{"compound": "CoNi2Ir", "space_group": "#123", "method": "PET-OMat-S (machine-learned potential)", "volume of the unit cell [Å³]": 47.48, "number of formula units Z": 1, "volume per atom [Å³]": 11.87}
{"compound": "TaNbC", "space_group": "#156", "method": "PET-OMat-S (machine-learned potential)", "volume of the unit cell [Å³]": 42.41, "number of formula units Z": 1}
{"compound": "NdPtSn", "space_group": "Pnma", "method": "r2SCAN", "volume of the unit cell [Å³]": 278.4, "number of atoms in the cell": 12}
{"compound": "W3SeS5", "space_group": "#12", "method": "HSE06+D3", "volume of the unit cell [Å³]": 617.0, "number of formula units Z": 4, "volume per atom [Å³]": 17.14}
{"compound": "YZr3ON3", "space_group": "Pm-3m", "method": "r2SCAN", "volume of the unit cell (8 atoms) [Å³]": 100.7}
{"compound": "Rb2WSe4", "space_group": "#62", "method": "r2SCAN+rVV10", "volume of the unit cell (28 atoms) [Å³]": 923.2}
{"compound": "LuAsO4", "space_group": "P21/c", "method": "MACE-MPA-0 (machine-learned potential)", "volume of the unit cell (24 atoms) [Å³]": 265.0, "volume per atom [Å³]": 11.04}
{"compound": "Mo3VSe4Te4", "space_group": "#8", "method": "rev-vdW-DF2", "volume of the unit cell [Å³]": 543.7, "number of atoms in the cell": 24}
{"compound": "Sc3Ni2Zn", "space_group": "#123", "method": "BLYP", "volume of the unit cell [Å³]": 102.6, "number of formula units Z": 1, "volume per atom [Å³]": 17.09}
{"compound": "rocksalt HoAs", "method": "PBEsol", "remark": "not the ground state", "volume of the unit cell [Å³]": 187.7, "number of atoms in the cell": 8}
{"compound": "Ag", "space_group": "Fm-3m", "method": "r2SCAN", "volume of the unit cell (4 atoms) [Å³]": 69.41}
{"compound": "VCrAs2", "space_group": "Pmc21", "method": "PBEsol", "volume of the unit cell (Z = 2) [Å³]": 113.1, "volume per atom [Å³]": 14.14}
{"compound": "Ta5W", "space_group": "#123", "method": "r2SCAN+SOC", "volume of the unit cell [Å³]": 105.8, "number of formula units Z": 1}
{"compound": "CoPt5Bi", "space_group": "#123", "method": "r2SCAN", "volume of the unit cell (Z = 1) [Å³]": 121.0}
{"compound": "CdMoTeO6", "space_group": "#113", "method": "LAK", "volume of the unit cell [Å³]": 261.4, "number of formula units Z": 2}
{"compound": "Ti2VCoZnSi", "space_group": "#129", "method": "r2SCAN", "volume of the unit cell [Å³]": 170.4, "number of formula units Z": 2, "volume per atom [Å³]": 14.20}